Calculated properties

crystal; symmetry; system; method; remark; result
marcasite-type osmium ditelluride; -; F-on-Te substitution, in the growth limit that most favours this defect; r2SCAN with HSE06 band edges; further charges may be stable; "defect formation energy ΔHD,q (q = +1, EF = EV) 2.77 eV; defect formation energy ΔHD,q (q = 0, EF = EV) 3.14 eV; defect formation energy ΔHD,q (q = -1, EF = EV) 3.70 eV"
N2OSrW; P1; vacancy on the W sublattice, 1a site at x = 0.64, y = 0.62, z = 0.11, in equilibrium with the competing phases the host would decompose into; r2SCAN with HSE06 band edges; further charges may be stable; "defect formation energy ΔHD,q (q = +2, EF = EV) 2.59 eV; defect formation energy ΔHD,q (q = -1, EF = EV) 6.98 eV; defect formation energy ΔHD,q (q = -2, EF = EV) 8.06 eV; defect formation energy ΔHD,q (q = -3, EF = EV) 9.65 eV; defect formation energy ΔHD,q (q = -6, EF = EV) 14.02 eV"
Cu6SnWS8; F-43m; Sm on Cu's site, in the growth that favours it most; r2SCAN with HSE06 band edges; further charges may be stable; "defect formation energy ΔHD,q (q = +2, EF = EV) 0.82 eV; defect formation energy ΔHD,q (q = +1, EF = EV) 1.77 eV; defect formation energy ΔHD,q (q = 0, EF = EV) 3.08 eV"
Ag2In2Se3S; C2; Ag vacancy, in the growth that favours it most; r2SCAN+rVV10 with HSE06 band edges; -; "defect formation energy ΔHD,q (q = 0, EF = EV) 1.09 eV; defect formation energy ΔHD,q (q = -1, EF = EV) 1.14 eV"
Sr3AlP3; Cmce; Al on P's site, site 8f at 0 0.21 0.4, in the growth that favours it most; r2SCAN+rVV10 with HSE06 band edges; -; "defect formation energy ΔHD,q (q = +4, EF = EV) -0.01 eV; defect formation energy ΔHD,q (q = +3, EF = EV) 0.07 eV; defect formation energy ΔHD,q (q = +1, EF = EV) 1.29 eV; defect formation energy ΔHD,q (q = 0, EF = EV) 2.04 eV; defect formation energy ΔHD,q (q = -1, EF = EV) 3.27 eV; defect formation energy ΔHD,q (q = -2, EF = EV) 5.37 eV"
Ho2Si4CN6; P21/c; V on Ho's site, site 4e at 0.16 0.09 0.42, in the growth that favours it most; r2SCAN with HSE06 band edges; -; "defect formation energy ΔHD,q (q = +1, EF = EV) 0.84 eV; defect formation energy ΔHD,q (q = 0, EF = EV) 2.10 eV; defect formation energy ΔHD,q (q = -1, EF = EV) 4.47 eV"
HgCdTeSe; R3m; F on Se's site, in the growth that favours it most; r2SCAN+rVV10 with HSE06 band edges; -; "defect formation energy ΔHD,q (q = +1, EF = EV) 0.94 eV; defect formation energy ΔHD,q (q = -1, EF = EV) 1.50 eV"
rubidium tetracyanoplatinate(II); Imma; Rb interstitial, μi fixed by the host's decomposition phases; r2SCAN with HSE06 band edges; further charges may be stable; defect formation energy ΔHD,q (q = +1, EF = EV) -3.12 eV
Ge2N6Sr5; C2/c; vanadium-on-Ge substitution, μi fixed by the host's decomposition phases; r2SCAN with HSE06 band edges; further charges may be stable; "defect formation energy ΔHD,q (q = +1, EF = EV) -1.28 eV; defect formation energy ΔHD,q (q = 0, EF = EV) 0.94 eV; defect formation energy ΔHD,q (q = -1, EF = EV) 3.58 eV"
3C-SiC; F-43m; Fe on Si's site, in the growth that favours it most; r2SCAN with HSE06 band edges; -; "defect formation energy ΔHD,q (q = +2, EF = EV) 1.81 eV; defect formation energy ΔHD,q (q = +1, EF = EV) 2.24 eV; defect formation energy ΔHD,q (q = 0, EF = EV) 3.25 eV; defect formation energy ΔHD,q (q = -1, EF = EV) 4.80 eV; defect formation energy ΔHD,q (q = -2, EF = EV) 8.01 eV"
ZrSi2O6; C2/c; interstitial O, in the growth that favours it most; r2SCAN with HSE06 band edges; -; "defect formation energy ΔHD,q (q = +1, EF = EV) 1.30 eV; defect formation energy ΔHD,q (q = 0, EF = EV) 2.86 eV; defect formation energy ΔHD,q (q = -1, EF = EV) 6.11 eV; defect formation energy ΔHD,q (q = -2, EF = EV) 9.86 eV"
AgIn5S8; F-43m; F-on-S substitution, site 16e, (x, y, z) = (0.87, 0.87, 0.87), μ limit with the lowest defect E_form; r2SCAN with HSE06 band edges; -; "defect formation energy ΔHD,q (q = +1, EF = EV) -1.02 eV; defect formation energy ΔHD,q (q = 0, EF = EV) -0.09 eV"
delafossite silver indium oxide; -; H interstitial, μi fixed by the host's decomposition phases; r2SCAN with HSE06 band edges; -; "defect formation energy ΔHD,q (q = +1, EF = EV) 0.33 eV; defect formation energy ΔHD,q (q = 0, EF = EV) 1.88 eV"
tetragonal scheelite lutetium orthoniobate; -; F-on-O substitution, in the growth limit that most favours this defect; r2SCAN with HSE06 band edges; -; "defect formation energy ΔHD,q (q = +1, EF = EV) -3.10 eV; defect formation energy ΔHD,q (q = 0, EF = EV) 1.02 eV"
MgCdTe2; P-4m2; interstitial Cd, in the growth that favours it most; r2SCAN+rVV10 with HSE06 band edges; further charges may be stable; "defect formation energy ΔHD,q (q = +2, EF = EV) -1.00 eV; defect formation energy ΔHD,q (q = +1, EF = EV) 0.57 eV; defect formation energy ΔHD,q (q = 0, EF = EV) 2.36 eV"
rhombohedral barium titanium oxide; R3m; Ni-on-Ti substitution, in the growth limit that most favours this defect; r2SCAN with HSE06 band edges; -; "defect formation energy ΔHD,q (q = -1, EF = EV) 2.80 eV; defect formation energy ΔHD,q (q = -2, EF = EV) 3.93 eV; defect formation energy ΔHD,q (q = -4, EF = EV) 12.24 eV"
MoO7TeZn2; P2_1; vacancy on the O sublattice, 2a site at x = 0.25, y = 0.99, z = 0.05, growth conditions giving the lowest defect formation energy; r2SCAN with HSE06 band edges; -; "defect formation energy ΔHD,q (q = +2, EF = EV) -3.85 eV; defect formation energy ΔHD,q (q = +1, EF = EV) -1.05 eV; defect formation energy ΔHD,q (q = 0, EF = EV) 1.55 eV; defect formation energy ΔHD,q (q = -1, EF = EV) 6.38 eV"
orthorhombic tungstic oxide; Pbcn; S-on-O substitution, 8d site (0.22, 0.49, 0.01), growth conditions most favorable to the defect; r2SCAN with HSE06 band edges; further charges may be stable; "defect formation energy ΔHD,q (q = +4, EF = EV) -7.99 eV; defect formation energy ΔHD,q (q = +2, EF = EV) -3.10 eV; defect formation energy ΔHD,q (q = +1, EF = EV) -0.48 eV; defect formation energy ΔHD,q (q = 0, EF = EV) 1.70 eV"
SrWO4; P4/nbm; Li on Sr's site, in the growth that favours it most; r2SCAN with HSE06 band edges; -; "defect formation energy ΔHD,q (q = +1, EF = EV) 1.41 eV; defect formation energy ΔHD,q (q = 0, EF = EV) 2.18 eV; defect formation energy ΔHD,q (q = -1, EF = EV) 3.67 eV"
germanium; -; substitutional Sr impurity, in the growth limit that most favours this defect; r2SCAN with HSE06 band edges; further charges may be stable; "defect formation energy ΔHD,q (q = -1, EF = EV) 3.88 eV; defect formation energy ΔHD,q (q = -2, EF = EV) 4.76 eV"
As4GeHg2Si; I-4; Sb-on-Ge substitution, in the growth limit that most favours this defect; r2SCAN+rVV10 with HSE06 band edges; -; "defect formation energy ΔHD,q (q = +1, EF = EV) 0.35 eV; defect formation energy ΔHD,q (q = 0, EF = EV) 0.45 eV"
Cu2MgSiTe4; I-42m; Ho-on-Cu substitution, in the growth limit that most favours this defect; r2SCAN+rVV10 with HSE06 band edges; further charges may be stable; "defect formation energy ΔHD,q (q = +2, EF = EV) 1.52 eV; defect formation energy ΔHD,q (q = +1, EF = EV) 2.20 eV; defect formation energy ΔHD,q (q = 0, EF = EV) 3.08 eV"
α-tellurium(IV) oxide; P4_12_12; S-on-O substitution, in the growth limit that most favours this defect; r2SCAN with HSE06 band edges; further charges may be stable; "defect formation energy ΔHD,q (q = +4, EF = EV) -3.30 eV; defect formation energy ΔHD,q (q = +2, EF = EV) -0.44 eV; defect formation energy ΔHD,q (q = 0, EF = EV) 2.21 eV; defect formation energy ΔHD,q (q = -1, EF = EV) 6.03 eV; defect formation energy ΔHD,q (q = -2, EF = EV) 8.71 eV"
hexagonal chromium disilicide; -; vacancy on the Cr sublattice, in the growth limit that most favours this defect; r2SCAN with HSE06 band edges; -; "defect formation energy ΔHD,q (q = -2, EF = EV) 3.53 eV; defect formation energy ΔHD,q (q = -3, EF = EV) 4.37 eV; defect formation energy ΔHD,q (q = -4, EF = EV) 6.19 eV"